formula  symmetry  system  functional  remark  photon energy at α = 1 × 10⁴ cm⁻¹ [eV]
tetragonal LiBaAl₃N₄  P4₂/m, #84  gap: HSE06, wavelength: 589, thickness: 500  r2SCAN with independent particles and HSE06's gap, where absorption reaches 1 per μm  by direct transitions alone, 0.25 eV above the indirect gap  3.72
monoclinic Ge₅S₆  C2/m, #12  -  r2SCAN+D4 with independent particles and HSE06's gap, where absorption reaches 1 per μm  by direct transitions alone, 0.09 eV above the indirect gap  1.47